## titanite (calcium titanium silicate) (C2/c), V_Si
r2SCAN with HSE06 band edges results
remark: further charges may be stable
unpaired electrons (charge +4): 2
unpaired electrons (charge +2): 0.00
unpaired electrons (charge +1): 1
unpaired electrons (charge -2): 0.00
unpaired electrons (charge -4): 0.00

## zircon-type ScPO4 (I41/amd), Hf on Sc's site
r2SCAN with HSE06 band edges results
remark: further charges may be stable
unpaired electrons (charge +1): 0.00
unpaired electrons (charge 0): 1

## monoclinic BiSbTe₃ (P2/m), Cr_Bi
r2SCAN+rVV10 with HSE06 band edges results
unpaired electrons (charge 0): 3
unpaired electrons (charge -1): 4

## hexagonal yttrium trifluoride (YF₃) (P6₃/m), Liᵢ
r2SCAN with HSE06 band edges results
remark: further charges may be stable
unpaired electrons (charge +1): 0.00
unpaired electrons (charge 0): 1

## rhombohedral Sr₂CuO₂Br (R3̄m), V_Cu
r2SCAN with HSE06 band edges results
unpaired electrons (charge 0): 1
unpaired electrons (charge -1): 0.00

## BiB3O6 (Pca21), interstitial B
r2SCAN with HSE06 band edges results
remark: further charges may be stable
unpaired electrons (charge +3): 0.00
unpaired electrons (charge +1): 0.00

## wurtzite aluminum nitride (P6₃mc), Ag_Al
r2SCAN with HSE06 band edges results
unpaired electrons (charge +1): 3
unpaired electrons (charge 0): 2
unpaired electrons (charge -1): 1
unpaired electrons (charge -2): 0.00

## monoclinic LiTiF₅ (C2/c), Hᵢ
r2SCAN with HSE06 band edges results
unpaired electrons (charge +1): 0.00
unpaired electrons (charge 0): 1
unpaired electrons (charge -1): 0.00

## 4H-silicon carbide (P6₃mc), Tiᵢ
r2SCAN with HSE06 band edges results
unpaired electrons (charge +4): 0.00
unpaired electrons (charge +3): 1
unpaired electrons (charge +2): 2
unpaired electrons (charge +1): 3
unpaired electrons (charge 0): 2

## orthorhombic tin(II) telluride (SnTe) (Pnma), Sn_Te
r2SCAN+rVV10 with HSE06 band edges results
unpaired electrons (charge 0): 0.00
unpaired electrons (charge -1): 1
unpaired electrons (charge -2): 0.00

## YAlTeO6 (P-31c), N on O's site
r2SCAN with HSE06 band edges results
remark: further charges may be stable
unpaired electrons (charge +3): 0.00
unpaired electrons (charge +2): 1
unpaired electrons (charge 0): 1
unpaired electrons (charge -1): 0.00

## monoclinic ordered CuAlTe₁.₅Se₀.₅ (C2), Cr_Cu
r2SCAN+rVV10 with HSE06 band edges results
unpaired electrons (charge +1): 4
unpaired electrons (charge 0): 5